DFT results

compound  symmetry  case  theory  remark  energy difference ΔE with respect to the Cm ordered configuration [meV per atom]
triclinic SrVSbO6  P-1, triclinic  ordered P-1 structure with 33% unlike-atom pairs  hybrid DFT (HSE06)  doubtful: it includes the strain energy of another functional's geometry  -51.68
AgCd2AlSe4  P1  P1 order with 58% unlike pairs  hybrid DFT (HSE06)  -  -11.02